Computed values

| Crystal | Symmetry | Theory | Remark | Result |
|---|---|---|---|---|
| CdAlMg14 | P-6m2, #187 | PET-MAD-S 1.6 (machine-learned potential) | - | cell volume (16 atoms) 350.0 Å³ |
| Ga2W3Hf3 | R32, #155 | PET-OMat-S (machine-learned potential) | - | unit cell volume (hexagonal axes) 425.4 Å³; number of formula units Z 3; volume per atom 17.72 Å³ |
| H2CdF4 | C2/m, #12 | PET-OMAD-S (machine-learned potential) | - | volume of the unit cell 149.1 Å³; number of formula units Z 2; volume per atom 10.65 Å³ |
| AuAsS2 | Pm | SevenNet-l3i5+D3(BJ) (machine-learned potential) | doubtful: it relaxed to a cell whose proportions differ from the given one's by over 8% | cell volume (4 atoms) 85.26 Å³ |
| AuFr2Cl5 | P4/mmm, #123 | HSE06 | doubtful: it relaxed to a cell whose proportions differ from the given one's by over 8% | volume of the conventional unit cell (Z = 1) 306.3 Å³; volume per atom 38.29 Å³ |
| Ac2TeS2 | P6_3/mmc, #194 | r²SCAN+rVV10 | - | unit-cell volume 334.8 Å³; number of atoms in the cell 10 |
| MgAg2SiOSe3 | Cm | r2SCAN | - | unit cell volume 343.4 Å³; number of atoms in the cell 16 |
| Ag2AuSb2 | Aea2, #41 | PBEsol | - | volume of the conventional unit cell 440.2 Å³; number of atoms in the cell 20 |
| NiSb | Fm-3m | PBEsol | - | unit cell volume 139.1 Å³; number of atoms in the cell 8 |
| PbAu8Ge3 | P-4m2, #115 | r2SCAN | - | conventional cell volume 246.0 Å³; number of formula units Z 1 |
| SrMn2As2 | P-3m1 | MACE-MPA-0 (machine-learned potential) | - | cell volume V (Z = 1) 107.8 Å³ |
| In2PtCu3Ce4 | Amm2, #38 | PBEsol | - | conventional cell volume (Z = 2) 431.1 Å³ |
| KF | Fm-3m, #225 | LDA | - | unit cell volume (Z = 4) 136.7 Å³ |
| IrLa16Si11 | P-4, #81 | r2SCAN | - | volume of the unit cell 808.1 Å³; number of atoms in the cell 28 |
| In6SbAs2P3 | P31m, #157 | r2SCAN | - | cell volume (12 atoms) 337.1 Å³ |
| SnFe6Ge | P4/mmm, #123 | r2SCAN | - | unit cell volume 105.2 Å³; number of formula units Z 1; volume per atom 13.16 Å³ |
| TmCd3 | Pm-3m | SevenNet-l3i5 (machine-learned potential) | - | unit cell volume (4 atoms) 94.47 Å³; volume per atom 23.62 Å³ |
| ZrTiSi4 | P2/c | SevenNet-0 (machine-learned potential) | - | volume of the unit cell 184.4 Å³; number of formula units Z 2 |
| Ga3Cu2Mn | P4/mmm, #123 | r2SCAN | doubtful | cell volume 81.20 Å³; number of atoms in the cell 6 |
| Ti2GeSi3 | C2, #5 | PET-OMat-S (machine-learned potential) | - | unit cell volume 175.8 Å³; number of formula units Z 2 |
| BaSr3Cd4Bi4S2 | Amm2 | SevenNet-l3i5 (machine-learned potential) | - | unit cell volume 912.0 Å³; number of atoms in the cell 28; volume per atom 32.57 Å³ |
| AuAgPd4Cr2 | I4/mmm, #139 | PET-OMat-S (machine-learned potential) | - | unit-cell volume (Z = 2) 250.0 Å³ |
| Zn8Ni2Co | Immm, #71 | r2SCAN | - | unit cell volume 284.0 Å³; number of formula units Z 2 |
| BiRbSF2 | C2/m, #12 | r²SCAN+rVV10 | - | unit cell volume 443.6 Å³; number of formula units Z 4; volume per atom 22.18 Å³ |
| Lu2LiCsO4 | P6_3mc, #186 | r2SCAN | - | unit cell volume 241.3 Å³; number of atoms in the cell 16 |
| SnMgSe2 | P63mc | LDA | - | volume of the conventional unit cell (Z = 2) 213.9 Å³ |
| Y6AgAuZn4 | I4/mmm | r²SCAN+rVV10 | - | cell volume (24 atoms) 541.9 Å³ |
| NbMnLaSrO6 | P2_1, #4 | r2SCAN | - | cell volume V 263.6 Å³; number of formula units Z 2; volume per atom 13.18 Å³ |
| Cd2HgTe2Se | I-4m2, #119 | r²SCAN+rVV10 | - | unit-cell volume 389.8 Å³; number of atoms in the cell 12; volume per atom 32.48 Å³ |
| Sn4Ni3Pt | R3m, #160 | LDA | - | unit cell volume (hexagonal axes) 399.6 Å³; number of formula units Z 3 |
| Ag4PdY | R3m, #160 | r2SCAN | - | cell volume V (hexagonal axes) 340.1 Å³; number of formula units Z 3 |
| MgHf2WC4 | R3m | r2SCAN | - | conventional cell volume (hexagonal axes, 24 atoms) 283.7 Å³; volume per atom 11.82 Å³ |